Simulation summary

CaCl2·6H2O [P321], (0001) surface, ending in 3 H over 3 O, from the bulk band edges by HSE06 => surface electron affinity (EA) 1.80 eV